- hexagonal cadmium(II) sulfide: DD-RSH-CAM with spin-orbit coupling calculated bandgap 2.76 eV [measured: band gap = 2.42 eV (wurtzite, at Γ)]